crystal & symmetry & functional & remark & result \\
\hline
rhombohedral Ge2HfN4 & R3m, no. 160 & PBEsol & - & unit cell volume (hexagonal axes, Z = 6) 470.2 Å³ \\
orthorhombic NaBaSb & Pnma, no. 62 & r2SCAN+rVV10 & - & unit cell volume (Z = 4) 414.0 Å³ \\
hexagonal MnCoGe & P6_3/mmc, no. 194 & HSE06 & doubtful & unit cell volume 79.48 Å³; number of atoms in the cell 6; volume per atom 13.25 Å³ \\
orthorhombic La2Rh3Ge5 & Ibam, no. 72 & r2SCAN & - & unit cell volume (40 atoms) 754.4 Å³; volume per atom 18.86 Å³ \\
ZrAl4C4 & P-3m1 & r2SCAN & - & unit cell volume 212.6 Å³; number of atoms in the cell 18 \\
rhombohedral InGaP2 & R-3m, no. 166 & SevenNet-0 (machine-learned potential) & - & unit cell volume (hexagonal axes) 227.2 Å³; number of atoms in the cell 12 \\
hexagonal SbNbS4 & P-6m2, no. 187 & PBE+D3(BJ) & - & unit cell volume 121.4 Å³; number of atoms in the cell 6 \\
orthorhombic ZrRhPdCo & Pmmm, no. 47 & PET-OMat-S (machine-learned potential) & - & unit cell volume (4 atoms) 60.41 Å³ \\
orthorhombic SmBO3 & Pnma, no. 62 & r2SCAN & - & unit cell volume 225.8 Å³; number of formula units Z 4 \\
Kr & Fm-3m & LDA & - & unit cell volume (4 atoms) 151.1 Å³ \\
hexagonal V5Ge3B & P6_3/mcm, no. 193 & r2SCAN & - & unit cell volume 229.0 Å³; number of formula units Z 2 \\
rhombohedral YLuZn17 & R3m, no. 160 & PET-OMat-S (machine-learned potential) & - & unit cell volume (hexagonal axes, 57 atoms) 911.4 Å³ \\
monoclinic WV2S6 & C2/m, no. 12 & r2SCAN+rVV10 & - & unit cell volume 320.0 Å³; number of atoms in the cell 18 \\
hexagonal Hf6Sn2As & P-62m, no. 189 & PBEsol & - & unit cell volume (Z = 1) 184.5 Å³; volume per atom 20.50 Å³ \\
monoclinic Zr2CoSi & P2_1/m, no. 11 & r2SCAN & - & unit cell volume 139.1 Å³; number of atoms in the cell 8; volume per atom 17.39 Å³ \\
orthorhombic InAlPAs & Pmm2, no. 25 & PET-MAD-S 1.6 (machine-learned potential) & - & unit cell volume 96.87 Å³; number of formula units Z 1; volume per atom 24.22 Å³ \\
monoclinic TiPtSe2Te2 & Cm, no. 8 & LDA & - & unit cell volume (12 atoms) 272.3 Å³ \\
β-O & R-3m, no. 166 & BEEF-vdW & - & unit cell volume (hexagonal axes) 111.3 Å³; number of atoms in the cell 6 \\
monoclinic BaRhSn & P2_1/c, no. 14 & r2SCAN & - & unit cell volume (Z = 4) 351.7 Å³; volume per atom 29.31 Å³ \\
rhombohedral Li4SrP2 & R-3m, no. 166 & PBEsol & - & unit cell volume (hexagonal axes, Z = 3) 364.2 Å³ \\
Cd2Pb2SeTe3 & Fmm2 & HSE06 & - & unit cell volume 1263 Å³; number of atoms in the cell 32 \\
Bi-I & - & r2SCAN+rVV10 & - & unit cell volume (hexagonal axes, 6 atoms) 213.0 Å³; volume per atom 35.50 Å³ \\
monoclinic LiVS2 & C2/m, no. 12 & r2SCAN & - & unit cell volume 252.3 Å³; number of atoms in the cell 16 \\
Re2CuGa & P4/mmm & PBEsol & - & unit cell volume (4 atoms) 53.94 Å³; volume per atom 13.49 Å³ \\